Formula, Space group, Case, Theory, Remark, Result
C36H30Cl6Te3, R-3, -, r2SCAN+rVV10, -, "n(C 2p) per atom summed over filled states 3.1; n(H 1s) per atom summed over filled states 0.7; hydrogen 1s band centre (filled states only, valence band top at zero) -5.37 eV; n(Te 5s) per atom summed over filled states 1.8; tellurium 5s band centre (filled states only, valence band top at zero) -10.51 eV; n(Te 5p) per atom summed over filled states 3.0"
TiPt4S3Se7, P3m1, "As substituting for S (site 1 of 3), 1 in 9", r2SCAN+D3(BJ), -, density of states within about 0.4 eV of the Fermi energy 0.200 states/eV per atom
ordered Ca3SbAs0.5P0.5, P2_1/c, "As-site C, at the chemical potential limit most favorable to the defect", r2SCAN+rVV10 with HSE06 band edges, -, defect formation energy at the valence band maximum (q = +1) 2.42 eV; defect formation energy at the valence band maximum (q = 0) 2.61 eV; defect formation energy at the valence band maximum (q = -1) 3.41 eV
amorphous Zn63Al22W10Mg5 oxide, -, -, r2SCAN with HSE06's shift, a learned potential made the glass, n (λ = 633 nm) 1.951
R-3c Ga2O3(0001) on R-3c Al2O3(0001), -, -, r2SCAN+rVV10, -, work of separation per unit area 4.01 J/m²; shortest interfacial contact distance 1.97 angstrom; interface dipole potential step ΔV -0.302 eV
NbCu3, P4/mmm, -, PET-OMAD-S (machine-learned potential), -, bulk modulus B 150 GPa
La2CuS4, P2_1/m, -, r2SCAN, -, formation enthalpy -1.9 eV/atom
ZnPbP2, I-42d, -, r2SCAN, -, crystal density 5.818 g/cm3; average nearest-neighbour interatomic distance 2.439 angstrom; unit-cell parameter a 5.740 angstrom; lattice parameter c 11.59 angstrom; average distance d_avg from Pb to the 4 nearest atoms 2.620 angstrom
CaFe2Co2, I4/mmm, -, r2SCAN, -, crystal density 5.64 g/cm3; E_compound − E_competing phases 423 meV per atom; cohesive energy of the solid 3.92 eV/atom; DOS(EF) 0.42 per eV per atom
ordered Sr2.5Ca0.5AlO4F, Fmm2, "Al-site Mg, at the chemical potential limit most favorable to the defect", r2SCAN with HSE06 band edges, further charges may be stable, defect formation enthalpy with the Fermi energy at midgap 0.20 eV
Ni6Sb, R-3m, 121Sb Mössbauer spectrum, r2SCAN, -, isomer shift at Sb nuclei (InSb standard) 3.31 mm/s; eQV_zz(Sb) -1.36 mm/s; electric field gradient Vzz at Sb 3.10 ×10²¹ V/m²; EFG asymmetry parameter η at the Sb site 0.00
thallium indium disulfide (TlInS2), R-3m, -, r2SCAN, -, one-dimensional r.m.s. amplitude of vibration of thallium atoms at 0 K 0.047 angstrom; one-dimensional r.m.s. amplitude of vibration of indium atoms at 0 K 0.041 angstrom; one-dimensional r.m.s. amplitude of vibration of sulfur atoms at 0 K 0.055 angstrom
NaBrO4·H2O, C2/c, -, r2SCAN, -, elastic constant C46 1.1 GPa
Ti4Ni2P3, Amm2, -, r2SCAN, -, electric field gradient Vzz at Ni 1.26 ×10²¹ V/m²; EFG asymmetry parameter η at the Ni site 0.61; Ni quadrupolar coupling constant CQ (absolute value) 4.92 MHz; highest NQR transition frequency for Ni 2.61 MHz
NaPt2Se3, R-3m, -, LDA, -, theoretical energy gap 0.5 eV
Tl6TeO6, R-3, -, r2SCAN+SOC, -, hole-band spin splitting 0.00 meV; coefficient α of the SOC-induced valence-band spin splitting 0.00 eV Å; CB spin splitting 0.00 meV; spin-splitting coefficient α for conduction electrons 0.00 eV Å
MoFeP, P21/m, -, r2SCAN, -, density of states at the Fermi level 0.53 per eV per atom
amorphous Ti0.7Sr0.3O1.24N0.31–4H-SiC interface, -, -, r2SCAN with hybrid band edges, a learned potential made the glass, valence band step from Ti0.7Sr0.3O1.24N0.31 to 4H-SiC 1.35 eV
ZrTa3NbN6, P6_322, (10-12)-oriented surface, r2SCAN, -, E_vac − EF 3.4 eV
Sc2Fe2CSn2, C2/m, spins alternating (010) planes, PBEsol, -, magnetization M 0.0 μ_B/atom
Ca2PtZn2, C2/m, -, r2SCAN, "metallic, and in good metals electrons carry most of the heat", bulk-to-shear modulus ratio 2.67; longitudinal sound velocity 3.48 km s⁻¹; transverse acoustic velocity 1.74 km s⁻¹; mean acoustic wave velocity 1.95 km s⁻¹; θ_Debye 206 K; theoretical minimum κL 0.49 W m-1 K-1
BaPd5Ga3, Cmcm, -, r2SCAN, -, nearest-neighbour Pd–Ga distance 2.44 angstrom; nearest-neighbour Ba–Ga distance 3.48 angstrom
BaCaGe, Pnma, electrons, r2SCAN+SOC, "The undoped crystal's own electrons and holes change the coefficient by 10 μV/K or more up to 10¹⁸ per cm³ at 600 K and up to 10¹⁹ at 900 K, and the second set's often at heavier doping and lower temperature too. Those values hang on the gap, and on giving electrons and holes the same relaxation time. r2SCAN usually makes a gap too narrow. HSE06 gives these bands a gap of 0.68 eV", thermopower S with 1e+18 carriers/cm³ at 300 K -365 μV K⁻¹; thermopower S with 1e+19 carriers/cm³ at 300 K -180 μV K⁻¹; thermopower S with 1e+20 carriers/cm³ at 300 K -63 μV K⁻¹; thermopower S with 1e+21 carriers/cm³ at 300 K -28 μV K⁻¹
Co2SnP, Pmmn, -, r2SCAN, -, free-carrier plasma energy without interband screening 4.11 eV; lowest unscreened intraband plasma energy over electric-field directions 3.65 eV; lowest volume plasmon energy Ep 19.46 eV; solar absorptance at zero transmittance 47 %; visible light transmittance of a 10 nm film 32 %; energy width ΔE of the hyperbolic window 0.00 eV
Au4Ga3Sb3, P3m1, -, r2SCAN, -, free-carrier plasma energy without interband screening 5.17 eV; lowest unscreened intraband plasma energy over electric-field directions 4.90 eV; lowest volume plasmon energy Ep 13.00 eV; −Re(ε)/Im(ε) at a wavelength of 633 nm 0.72; solar absorptance at zero transmittance 25 %; visible light transmittance of a 10 nm film 16 %
KWF6, P-1, -, HSE06, -, largest magnitude of the magnetisation integrated over one W-centred atomic sphere 0.44 Bohr magnetons
RbLiTlF5, C2/c, -, r2SCAN, -, nearest-neighbour Li–F distance 1.90 angstrom; nearest-neighbour Tl–F distance 2.16 angstrom; nearest-neighbour Rb–F distance 2.69 angstrom
KLiAgPS4, I-4, -, r2SCAN, -, conduction-band density-of-states effective mass 0.79 m_e; 300 K effective density of conduction-band states NC 1.8e+19 per cm³; energy separation to the next conduction band 1.38 eV; hole eff. mass 1.0 m_e; DOS effective mass m*_DOS (holes) 0.94 m_e; effective density of states in the valence band at 300 K 2.3e+19 per cm³
Ag5Au4Al, P4/m, -, r2SCAN, -, theoretical energy gap 0.0 eV
"amorphous SiO2/largely crystalline HfO2 stack with an Rb–Ta oxide layer, 50% Rb and 50% Ta", -, -, r2SCAN with HSE06's opening, a learned potential made the glass, theoretical band gap Eg of the slab 4.634 eV
BaNd2MnS5, I4/mcm, -, r2SCAN, -, bulk modulus B 63 GPa
Tb5Au2Sb, I4/mcm, -, r2SCAN, -, free-carrier plasma energy without interband screening 2.31 eV; lowest unscreened intraband plasma energy over electric-field directions 2.17 eV; lowest volume plasmon energy Ep 13.39 eV; −Re(ε)/Im(ε) at a wavelength of 633 nm 0.25; solar absorptance at zero transmittance 46 %; visible light transmittance of a 10 nm film 38 %